When Zr₃ON (space group R3̄) is calculated with DFT (PBEsol), the lowest zone-center optical phonon frequency (negative if imaginary) is 138.4 cm-1, the basal-plane resistivity due to electron-phonon scattering at 300 K is 87.19 micro-ohm cm, the ρph(300 K) along c is 46.60 micro-ohm cm, the e-ph coupling constant is 0.557 and the mean free path le of conduction electrons at 300 K is 2.881 nm.
We ran r2SCAN meta-GGA on Ag₂AuSb₄ (space group C2/m) (-0.5% (001) biaxial strain) and found that its electronic DOS in a window of about ±0.2 eV centered on the Fermi energy is 0.496 states/eV per atom, its ΔE vs. the undeformed cell is 0.062 meV atom⁻¹ and its direction-averaged in-plane stress σip (positive for tension) is -0.092 GPa.
We ran r2SCAN+rVV10 on RbNa₂SbS₄ (space group I4̄2m) and found that its n-type DOS effective mass is 1.0 m_0, its effective DOS Nc (T = 300 K) is 2.6e+19 per cm³, its E_CB2 − E_CB1 is 1.85 eV, its hole effective mass is 2.5 m_0, its hole DOS mass mdh is 5.0 m_0 and its VB effective density of states at 300 K is 2.8e+20 per cm³.
When CaCo3Si4O12 (space group P1) is calculated with r2SCAN+U shifted to the HSE06 gap, the direct absorption edge (α = 1 μm⁻¹) is 4.33 eV, the calculated absorption edge offset above Eg is 0.30 eV, the direct absorption edge (α = 10 μm⁻¹) is 6.44 eV, the α at 589 nm (direct transitions only) is 0.00 per μm and the ideal solar cell efficiency η (thickness L = 0.5 μm, direct absorption) is 0.0 %.
When Cs₂AgAlSb₂ (space group Ibam) is calculated with r2SCAN+rVV10, the atomic volume is 33.6 Å³/atom.
When BaCaMgAs₂ (space group Cmc2₁) is calculated with r2SCAN + spin-orbit coupling (remark: The undoped crystal's own electrons and holes change the coefficient by 10 μV/K or more up to 10¹⁸ per cm³ at 900 K, and the second set's often at heavier doping and lower temperature too. Those values hang on the gap, and on giving electrons and holes the same relaxation time. r2SCAN usually makes a gap too narrow. HSE06 gives these bands a gap of 1.19 eV), the Seebeck coefficient α at 600 K without doping is -157 μV/K and the Seebeck coefficient α at 900 K without doping is -145 μV/K.
When a nearest-neighbor Hᵢ–V_Hf pair in HfZrO₄ (space group Pc) (compositionally ordered alloy) is calculated with PBE0, the (-/3-) charge transition level above the VBM is 2.03 eV.
When Li2InAlSeS3 (space group P1) is calculated with r2SCAN meta-GGA, the largest normal-mode wavenumber at the simulation cell's Brillouin-zone center is 429.6 cm-1 and the mixing energy relative to Li₂InAlSe₄ and Li₂InAlS₄ in the I4̄ structure is 3.055 meV atom⁻¹.
We ran r2SCAN meta-GGA on the (310) surface plane of Ca₅Ir₆O₁₈ (space group Im3̄) and found that its γ_surf is 0.62 J/m2.
When Bi₂InS₄Cl (space group C2/m) is calculated with WC (remark: doubtful: it includes the strain energy of another functional's geometry), the enthalpy of formation is -0.58 eV per atom.
When C₁₃H₂₀N₂O₅ (space group C2/c) is calculated with r2SCAN+rVV10, the electron band mass is 2.90 m_0.
We ran r2SCAN meta-GGA on BaIn₂Ga₂ (space group I4/mmm) and found that its ε″ (interband, 3 eV) is 15 and its ε″ (interband, 5 eV) is 4.6.